Computed values

Within DFT-PBE, trigonal V2C (P-3m1, no. 164) is found to have a volume of the conventional unit cell (Z = 1) of 32.91 Å³.
Within HSE06+D3, BiScTe3 (R3m) is found to have a unit cell volume (hexagonal axes) of 447.9 Å³ and a number of formula units Z of 3.